Computed values

PBEsol, with HSE06's band energies predicts that chalcopyrite zinc tin phosphide has a percentage of hole resistivity due to acoustic phonon scattering (rounded to the nearest 5%) of 20 %, a hole momentum relaxation time of 75 fs, a c-axis hole mobility (tetragonal, trigonal or hexagonal crystal) of 260 cm2/V·s, a μp along the axis of maximum hole mobility, from full matrix elements of 260 cm2/V·s, a thermopower magnitude at a hole density of 10¹⁸ cm⁻³ from the same model of 450 μV K⁻¹ and a hole density-of-states effective mass (HSE06 bands) of 0.89 m0.